Calculated properties

Pd2RhY5 (Pbam, orthorhombic)
functional: DFT-r2SCAN
energy above the convex hull: 35 meV atom⁻¹
cohesive energy: 4.97 eV/atom
D(EF): 0.76 per eV per atom
unrenormalized Sommerfeld coefficient γ0: 14.40 mJ/(mol K²)
ρ_calc: 6.33 g/cm3

Ag4Au3Pt2 (P-1, triclinic)
functional: DFT-r2SCAN
energy above the convex hull: 34 meV atom⁻¹
cohesive energy: 3.72 eV/atom
D(EF): 0.30 per eV per atom
unrenormalized Sommerfeld coefficient γ0: 6.39 mJ/(mol K²)
ρ_calc: 15.52 g/cm3
energy of formation including the spin-orbit interaction: -0.032 eV/atom

Au4BaLa (P6/mmm, hexagonal)
functional: DFT-r2SCAN
energy above the convex hull: 0.0 meV atom⁻¹
cohesive energy: 4.13 eV/atom
D(EF): 0.66 per eV per atom
unrenormalized Sommerfeld coefficient γ0: 9.30 mJ/(mol K²)
ρ_calc: 11.1 g/cm3
energy of formation including the spin-orbit interaction: -0.855 eV/atom

Ga7V6 (Cm, monoclinic)
functional: DFT-r2SCAN
energy above the convex hull: 93 meV atom⁻¹
cohesive energy: 3.89 eV/atom
D(EF): 0.49 per eV per atom
unrenormalized Sommerfeld coefficient γ0: 15.1 mJ/(mol K²)
ρ_calc: 6.96 g/cm3

Ca2Ge2Pt3 (C2/m, monoclinic)
functional: DFT-r2SCAN
energy above the convex hull: 97 meV atom⁻¹
cohesive energy: 4.99 eV/atom
D(EF): 0.37 per eV per atom
unrenormalized Sommerfeld coefficient γ0: 6.16 mJ/(mol K²)
ρ_calc: 10.04 g/cm3
energy of formation including the spin-orbit interaction: -0.822 eV/atom

Sc2RhGe3 (Cm)
functional: DFT-r2SCAN
energy above the convex hull: 102 meV atom⁻¹
cohesive energy: 4.91 eV/atom
D(EF): 0.51 per eV per atom
unrenormalized Sommerfeld coefficient γ0: 7.26 mJ/(mol K²)
ρ_calc: 6.48 g/cm3

Ca2Ge3NiPt4 (P-4m2, tetragonal)
functional: DFT-r2SCAN
energy above the convex hull: 42 meV atom⁻¹
cohesive energy: 5.08 eV/atom
D(EF): 0.61 per eV per atom
unrenormalized Sommerfeld coefficient γ0: 14.5 mJ/(mol K²)
ρ_calc: 10.49 g/cm3
energy of formation including the spin-orbit interaction: -0.744 eV/atom

Co2S3 (P-31c)
functional: DFT-r2SCAN
energy above the convex hull: 56 meV atom⁻¹
cohesive energy: 4.12 eV/atom
D(EF): 0.31 per eV per atom
unrenormalized Sommerfeld coefficient γ0: 3.60 mJ/(mol K²)
ρ_calc: 4.79 g/cm3
expt.: Co2S3 (phase not stated): density 4.8 g/cm³